With r²SCAN + spin-orbit coupling, we obtain for conduction electrons in Er₂O₂S (#164) a thermopower at 600 K for a doping level of 1e+18 cm⁻³ of -596 uV/K, a thermopower at 600 K for a doping level of 1e+19 cm⁻³ of -398 uV/K, a thermopower at 600 K for a doping level of 1e+20 cm⁻³ of -211 uV/K and a thermopower at 600 K for a doping level of 1e+21 cm⁻³ of -78 uV/K.
Calculations on La₃Ru₂Ge₄ (#12) with DFT (r2SCAN) yield a ⟨q_Bader⟩(La) of 1.45 e, a ⟨q_Bader⟩(Ru) of -0.74 e and a ⟨q_Bader⟩(Ge) of -0.71 e.
With r²SCAN+rVV10, we obtain for Mg₂ZnBi₂ (#72) (remark: without LO-TO splitting) a highest optical phonon frequency at Γ of 196 cm-1.
With DFT-PBEsol, we obtain for MoV₃C₄ (#25) a lowest ω_opt(Γ) (< 0 if imaginary) of 103.9 cm-1.
With r²SCAN, against HSE06's band edges, we obtain for the point defect Mn_Hf in Hf₃O₃N₂ (#63) a depth of the donor charge transition level from the CBM of 3.88 eV, an acceptor level above the VBM of 1.41 eV and a deepest defect level measured from the nearest band edge of 1.71 eV.
Calculations on Ba2YF7 (P21/c) with DFT (r2SCAN) yield a DOS effective mass md* of the conduction band of 0.64 m_e, a conduction band effective density of states Nc at 300 K of 1.3e+19 cm^-3, a CB1–CB2 separation of 0.37 eV, a hole DOS mass mdh of 19 m_e, a NV (300 K) of 2.1e+21 cm^-3 and a VB1–VB2 splitting of 0.00 eV.
With HSE06 (on a learned potential's structures, which DFT didn't relax again where its forces were small, with any size correction from that potential's own relaxations, and in HSE06's lattice), we obtain for zircon-type ThGeO₄ a HSE06 migration barrier of interstitial Cu along the lowest-energy path of 0.027 eV.
Calculations on ordered Ba₀.₅Sr₀.₅Ga₂ (#71) with DFT (r2SCAN) (remark: metallic, and in good metals electrons carry most of the heat) yield a B/G ratio of 1.35, a speed of sound (longitudinal) of 4.16 km s⁻¹, a shear-wave speed cs of 2.54 km s⁻¹, a Debye sound velocity vD of 2.81 km s⁻¹, a T_Debye of 277 K and a lower limit of lattice thermal conductivity of 0.57 W/m-K.